Calculated properties

## orthorhombic CaV2O5 (Pmmn, No. 59)
r²SCAN+U results
∂P_a/∂T at constant strain at room temperature: 3.3 MPa/K
thermal pressure coefficient along the b axis at room temperature: 2.2 MPa/K
temperature derivative of thermal pressure in the c direction at room temperature: 1.9 MPa/K

## 1T-HfTe2 (P-3m1)
r²SCAN+rVV10 results
∂P_a/∂T at constant strain at room temperature: 1.4 MPa/K
thermal pressure coefficient along the b axis at room temperature: 1.4 MPa/K
temperature derivative of thermal pressure in the c direction at room temperature: 0.80 MPa/K

## rhombohedral MoB2
DFT (r2SCAN) results
∂P_a/∂T at constant strain at room temperature: 3.9 MPa/K
thermal pressure coefficient along the b axis at room temperature: 3.9 MPa/K
temperature derivative of thermal pressure in the c direction at room temperature: 5.5 MPa/K